rock-salt vanadium mononitride by r²SCAN -> volume of the conventional unit cell 69.21 Å³, number of formula units Z 4
Sc2O2Se (P-3m1) by r²SCAN -> conventional cell volume (Z = 1) 71.60 Å³
Co₂YSi₂ (I4/mmm, No. 139) by r²SCAN -> volume of the unit cell (10 atoms) 144.3 Å³, volume per atom 14.43 Å³
NbULiO₆ (P2₁/c, No. 14) by r²SCAN -> cell volume 489.2 Å³, number of formula units Z 4
caesium tetrafluoroaluminate (P4/mmm, No. 123) by HSE -> volume of the unit cell (6 atoms) 91.62 Å³
ZnAg₂Sc (I-4m2, No. 119) by r²SCAN -> unit cell volume (8 atoms) 139.8 Å³
Mg₈SeSTe₆ (Pm, No. 6) by SCAN+rVV10 -> cell volume 492.2 Å³, number of formula units Z 1
GeHf₂O₆ (C2, No. 5) by GGA-PBEsol -> unit cell volume (Z = 2) 300.3 Å³
OsRu₃Si₂ (P4/mmm, No. 123) by r²SCAN -> unit cell volume (6 atoms) 76.86 Å³
BiLa₄Se₃ (I4/mmm, No. 139) by r²SCAN+rVV10 -> volume of the conventional unit cell 484.8 Å³, number of formula units Z 2, volume per atom 30.30 Å³
CuCaSb (P6₃/mmc, No. 194) by PBEsol+D3 -> volume of the unit cell (6 atoms) 130.9 Å³
Bi₂Eu₂KCs (P4mm, No. 99) by r²SCAN+rVV10 -> volume of the conventional unit cell 271.0 Å³, number of formula units Z 1, volume per atom 45.16 Å³
Mn₃N (Cmmm, No. 65) by r²SCAN -> unit-cell volume 194.9 Å³, number of formula units Z 4, volume per atom 12.18 Å³
SiC₅ (P3m1, No. 156) by GGA-PBEsol -> cell volume V 43.09 Å³, number of formula units Z 1
Pd₂YMg (P4/mmm, No. 123) by GGA-PBEsol -> unit cell volume 73.15 Å³, number of formula units Z 1
Fe3Ir2 (I4/mmm) by r²SCAN -> conventional cell volume 131.4 Å³, number of formula units Z 2
RbScW2O8 (P-3m1) by r²SCAN -> volume of the unit cell 222.6 Å³, number of atoms in the cell 12, volume per atom 18.55 Å³
Mg2LaAs2 (P-3m1) by LDA -> volume of the conventional unit cell 114.6 Å³, number of atoms in the cell 5
ordered Ga₀.₅Al₀.₅N (P4/mmm, No. 123) by SCAN -> unit cell volume (4 atoms) 35.60 Å³
Cd₂CuSrF₈ (Cmmm, No. 65) by r²SCAN -> unit-cell volume 368.5 Å³, number of atoms in the cell 24, volume per atom 15.35 Å³
Al₂Mg (P-3m1, No. 164) by PET-MAD-S 1.6 (machine-learned potential) -> unit cell volume (6 atoms) 107.5 Å³
Li4SnS4 (P42/nmc) by GGA-PBEsol -> unit cell volume (18 atoms) 365.0 Å³
Sc2PdSi (P21/m) by r²SCAN -> conventional cell volume (8 atoms) 150.5 Å³, volume per atom 18.81 Å³
Ta4SnAs5 (Cm) by r²SCAN+rVV10 -> unit cell volume 2989 Å³, number of formula units Z 16